SrPdP (P63/mmc); r²SCAN; vib. entropy (50 K): 13.5 J/(mol K); vib. entropy (100 K): 41.1 J/(mol K); vib. entropy (200 K): 82.5 J/(mol K); vib. entropy (298 K): 110.1 J/(mol K); vib. entropy (600 K): 160.8 J/(mol K); vib. entropy (1000 K): 198.6 J/(mol K)
ordered AgMg2.5Cd1.5I9 (P321, trigonal); self-consistent phonons (a learned potential corrected by r2SCAN+rVV10, on DFT's structure as the potential relaxed it when warm); lattice anharmonicity σ at 300 K (SCPH with an r²SCAN-corrected force field, zero-point effects omitted): 0.35; SCPH static frequency of the lowest cell-doubling phonon at 300 K with an r2SCAN-corrected MLIP: 9 cm-1; static-limit frequency of the softest q = 0 optical phonon at 300 K from SCPH with a machine-learned force field corrected to r²SCAN: 10 cm-1; lowest optical phonon frequency at q = 0 in the static limit, if the mode is polar, at 300 K from SCPH with a machine-learned potential corrected to r2SCAN: 10 cm-1; static ω_min in the supercell (SCPH, r2SCAN-corrected ML potential, T = 300 K): 9 cm-1; SCPH vibrational entropy S_vib at 300 K (r2SCAN-corrected potential): 669 J/(mol K)
Cu4PtZr (F-43m, cubic); r²SCAN; energy above the convex hull: 0.0 meV per atom; cohesion energy: 4.92 eV/atom; Fermi-level density of states: 0.24 per eV per atom; unrenormalized Sommerfeld coefficient γ0: 3.48 mJ/(mol K²); mass density: 11.16 g/cm3; formation enthalpy with spin-orbit coupling: -0.429 eV/atom
delta-Al3Pd2; r2SCAN, harmonic, at constant volume; harmonic heat capacity CV at 298 K (r2SCAN): 113.0 J/(mol K)